Calculated properties

Y4N2SF2 [R-3m] | r2SCAN | compression modulus: 125 GPa
HgSb2 [P-3m1] | r2SCAN+rVV10 | compression modulus: 34 GPa
La3Y2Co2 [C2/m] | r2SCAN | compression modulus: 36 GPa
PdAg2F5 [Immm] | r2SCAN | compression modulus: 65 GPa
Sn2MnTeO8 [Cmmm] | r2SCAN+U | compression modulus: 186 GPa
Ti2Ge3Si [C2221] | r2SCAN | compression modulus: 128 GPa
Cs2SiSe4 [C2/m] | r2SCAN+rVV10 | compression modulus: 17 GPa
Ga2LaGe2 [P-3m1] | r2SCAN | compression modulus: 68 GPa
MgZrBi [P4/nmm] | r2SCAN | compression modulus: 67 GPa
ZrMn2SiC [Cmcm] | r2SCAN | compression modulus: 163 GPa
Cr3GaMn2Se8 [R-3m] | r2SCAN | compression modulus: 72 GPa
CuSm3SiS7 [P6_3] | r2SCAN | compression modulus: 74 GPa
AlMgY3S7 [P6_3] | r2SCAN | compression modulus: 62 GPa
Cd2GeO4 [Pbam], lattice fixed to that of Cd2SnO4 | PBEsol | compression modulus: 99 GPa
TlPdF5 [P212121] | r2SCAN | compression modulus: 22 GPa
Co2YSb2 [I4/mmm] | r2SCAN | compression modulus: 107 GPa